Calculated properties

- cubic Na2PtH6 in #225: r2SCAN meta-GGA bulk modulus 26 GPa
- layered LiRhO2: GGA-PBEsol bulk modulus 132 GPa